DFT results

monoclinic Ni3Sn4(001)/cubic BaO(100) by r2SCAN+rVV10 (remark: this method failed a lab check: work of separation) -> work of separation 0.78 J/m²
tetragonal ZrAl3(001)/cubic SrTiO3(100) by r2SCAN+rVV10 (remark: this method failed a lab check: work of separation) -> work of separation 2.44 J/m²
Pnma Ca2Sn(001) on R-3c InF3(10-14) by r2SCAN+rVV10 -> work of separation 2.71 J/m², shortest distance across 2.19 Å
Pnma SrSnO3(001) on Fddd Sc2Te3(001) by r2SCAN+rVV10 -> work of separation 1.41 J/m², shortest distance across 1.99 Å, interface dipole -0.90 eV